Within HSE06+SOC, hole-type charge carriers in SrSnO3 (strontium stannate) (Imma) is found to have an absolute Seebeck coefficient S(T = 900 K) at doping level N = 1e+18 cm⁻³ of 821 μV K⁻¹, an absolute Seebeck coefficient S(T = 900 K) at doping level N = 1e+19 cm⁻³ of 623 μV K⁻¹, an absolute Seebeck coefficient S(T = 900 K) at doping level N = 1e+20 cm⁻³ of 424 μV K⁻¹ and an absolute Seebeck coefficient S(T = 900 K) at doping level N = 1e+21 cm⁻³ of 229 μV K⁻¹.
ZrTaW4 (F-43m) was studied in DFT (r2SCAN), where its density of states at the Fermi level equals 0.42 per eV per atom.
Li5V(PO4)2F2 (P21/c) was studied in r2SCAN+U, where its Weiss constant θ equals -1.2 K.
the CuZnTe2 (111) surface (I-42d) was studied in r2SCAN+rVV10, where its surface formation energy equals 0.56 J m⁻².
Ag2MgF8 (P2_1/c) (anion: F) was studied in DFT (r2SCAN), where its hydrolysis reaction energy ΔE for HF generation equals -2.75 eV per H₂O.
Within DFT (r2SCAN), Co4GaGe3 (R3) is found to have an atomic volume of 12.2 Å3/atom.
Within DFT (r2SCAN), In(OH)3 (R-3) is found to have an atomic volume of 9.1 Å3/atom.
Within hybrid DFT (HSE06), Ga4Hf3Te8 (R-3m) is found to have an atomic volume of 29.1 Å3/atom.